DFT results

Al5GaP6 (P-4m2); r2SCAN; unit cell volume 245.4 Å³; number of atoms in the cell 12